{"compound": "Pb₂SeBr₂", "space_group": "R3̄m", "system": "-2.4% strain applied along the [11̄00] axis", "method": "DFT-LDA", "computed VBM–CBM gap [eV]": 1.38}
{"compound": "Mg₃WO₆", "space_group": "R3̄", "system": "Mg vacancy", "method": "r2SCAN with HSE06 band edges", "(-/2-) thermodynamic transition level above the valence band edge [eV]": 2.03, "(-/2-) thermodynamic transition level below the conduction band edge [eV]": 2.78}
{"compound": "CsTl₂NbS₄", "space_group": "I4̄2m", "method": "r2SCAN+rVV10", "computed direct band gap [eV]": 2.65, "computed energy gap including spin-orbit interaction [eV]": 2.51}
{"compound": "LiAcAgGe2", "space_group": "I-4m2", "method": "r2SCAN meta-GGA", "electronic density of states at the Fermi level N(EF) [per eV per atom]": 0.26}
{"compound": "CoAl₃O₆", "space_group": "R3", "method": "r2SCAN+U", "maximum longitudinal piezoelectric coefficient e33* [C m⁻²]": 0.35, "maximum longitudinal piezoelectric strain coefficient [pC/N]": 0.9, "maximum shear piezoelectric coefficient d [pC/N]": 1.6, "absolute hydrostatic piezoelectric constant dh [pC/N]": 0.5, "maximum longitudinal g coefficient [mV m/N]": 11.0, "max. thickness-mode k² [%]": 0.3}
{"compound": "non-crystalline FeZrB (atomic ratio Fe:Zr:B = 68:6:26)", "method": "r2SCAN meta-GGA", "remark": "a learned potential made the glass", "dens. [g/cm3]": 7.150, "formation energy per atom [eV per atom]": -0.036}
{"compound": "HfCrAl₄(0 0 1) surface", "space_group": "Pmma", "system": "6.6 Å thick layer", "method": "HSE06 hybrid DFT", "remark": "doubtful: it includes the strain energy of another functional's geometry", "γ_surf [J/m^2]": 0.85}
{"compound": "HgCd2Se2S", "space_group": "Cmc21", "method": "HSE06 + spin-orbit coupling", "intrinsic thermopower at 600 K with a scattering rate proportional to the density of states [μV K⁻¹]": -927, "intrinsic thermopower at 900 K with a scattering rate proportional to the density of states [μV K⁻¹]": -612}
{"compound": "ordered Cd₀.₂₅Hg₀.₇₅Te", "space_group": "R3m", "system": "at p = 0.5 GPa", "method": "r2SCAN meta-GGA", "cell volume per atom [Å3/atom]": 35.0}
{"compound": "1L-GaS/1L-SnS₂", "method": "r2SCAN+rVV10", "interlayer adhesion energy [meV Å⁻²]": 12.5, "interlayer distance [Å]": 3.48, "interface dipole Δ [eV]": -0.0173}
{"compound": "K4AgAt3", "space_group": "Cmmm", "method": "r2SCAN+rVV10", "mh* along c [m0]": 0.75, "mh* along b [m0]": 4.5, "mh* (∥ a) [m0]": 8.7}
{"compound": "VAu", "space_group": "Pm3̄m", "method": "PBEsol+DMFT", "highest long-lived on-site d-electron moment in the paramagnetic (PM) phase [μB]": 2.733, "maximum equal-time d-shell moment [μB]": 3.083}
{"compound": "MnTiCl₆", "space_group": "P3̄1m", "method": "r2SCAN+U+rVV10", "ΔEf [eV per atom]": -1.63}
{"compound": "CaMgGe", "space_group": "Pnma", "system": "electrons", "method": "HSE06 + spin-orbit coupling", "max. power factor/τ (Seebeck magnitude ≥ 100 μV/K, T = 300 K) [×10¹⁰ W/(m K² s)]": 11}
{"compound": "CaNi₂O₄", "space_group": "Pbcm", "method": "r2SCAN+U", "ΔEf [eV per atom]": -1.65}
{"compound": "Pa₂O₄Se", "space_group": "R3̄m", "method": "r2SCAN meta-GGA", "energy above the convex hull [meV atom⁻¹]": 0.0, "crystal binding energy relative to isolated atoms [eV per atom]": 7.22, "crystallographic density Dx [g/cm3]": 10.06, "energy of formation including the spin-orbit interaction [eV per atom]": -3.435}